Simulation summary

1. tetragonal lanthanum niobium iridium germanide (La2NbIr4Ge3) (P-4m2, tetragonal): r2SCAN orbital-resolved DOS at E_F for La 5d (eV⁻¹ per La atom) 0.87, orbital-resolved DOS at E_F for La 4f (eV⁻¹ per La atom) 0.12, orbital-resolved DOS at E_F for Nb 4d (eV⁻¹ per Nb atom) 2.08, orbital-resolved DOS at E_F for Ir 5d (eV⁻¹ per Ir atom) 0.43, orbital-resolved DOS at E_F for Ge 4s (eV⁻¹ per Ge atom) 0.036, orbital-resolved DOS at E_F for Ge 4p (eV⁻¹ per Ge atom) 0.29
2. RbBS3 (P21/c), (001) surface, 5.6 Å film: PBEsol specific surface energy 0.29 J/m2
3. C2/m NbAs2(001) on R-3m SrCN2(01-12): r2SCAN+rVV10 (remark: this method failed a lab check: work of separation) W_sep 1.16 J/m2
4. TaN(11-20) (P-62m)/orthorhombic perovskite BaTiO3(100) Schottky contact: r2SCAN+rVV10 with HSE06 band edges (remark: this method failed a lab check: a barrier's change between two metals on one substrate) n-type SBH 0.65 eV, p-type SBH 2.87 eV
5. tetragonal VNi2Ga intermetallic (I4/mmm, tetragonal): PBEsol lattice parameter a 3.923 Å
6. monoclinic RhSiTe (P21/c, monoclinic), conduction-band electrons: r2SCAN with spin–orbit coupling (remark: The undoped crystal's own electrons and holes change the coefficient by 10 μV/K or more up to 10¹⁸ per cm³ at 600 K and up to 10¹⁹ at 900 K, and the second set's often at heavier doping and lower temperature too. Those values, of which some even have their sign reversed, hang on the gap, and on giving electrons and holes the same relaxation time. r2SCAN usually makes a gap too narrow. HSE06 gives these bands a gap of 0.95 eV) Seebeck coefficient S at room temperature and doping concentration 1e+18 cm⁻³ -418 μV/K, Seebeck coefficient S at room temperature and doping concentration 1e+19 cm⁻³ -232 μV/K, Seebeck coefficient S at room temperature and doping concentration 1e+20 cm⁻³ -120 μV/K, Seebeck coefficient S at room temperature and doping concentration 1e+21 cm⁻³ -77 μV/K
7. cubic cesium cadmium zinc fluoride (Cs2CdZnF6) (Fm-3m, cubic): r2SCAN computed minimum direct band gap 4.26 eV
8. AuSn(10-10)/As2S3(010) stack: r2SCAN+rVV10 closest atomic contact across the interface 3.13 Å, interface dipole (ID) -0.05 eV
9. inverse spinel magnesium ferrite (Imma, orthorhombic): r2SCAN+U elastic tensor component C11 309 GPa, elastic tensor component C12 105 GPa, elastic tensor component C13 138 GPa, elastic tensor component C22 300 GPa, elastic tensor component C23 146 GPa, elastic tensor component C33 269 GPa
10. monoclinic ZrO2 (P21/c), electrons: HSE06 with spin–orbit coupling Seebeck coefficient S at room temperature and doping concentration 1e+18 cm⁻³ -603 μV/K, Seebeck coefficient S at room temperature and doping concentration 1e+19 cm⁻³ -405 μV/K, Seebeck coefficient S at room temperature and doping concentration 1e+20 cm⁻³ -214 μV/K, Seebeck coefficient S at room temperature and doping concentration 1e+21 cm⁻³ -69 μV/K
11. orthorhombic tantalum ruthenium phosphide (TaRuP) (Pnma, orthorhombic): r2SCAN computed bandgap 0.00 eV
12. cubic Pd3Al intermetallic (Pm-3m, cubic): LDA near-Fermi-level density of states (DOS, window half-width ≈ 0.4 eV) 0.733 states/eV per atom